Calculated properties

Compound & Space group & Case & Functional & Average nearest-neighbor distance at the 6-coordinate Zn site [Å] \\
\hline
Pb2SSeTe2Zn2 & Pm & constrained to the Pb2Sn2SeSTe2 lattice & HSE06 hybrid DFT & 3.017 \\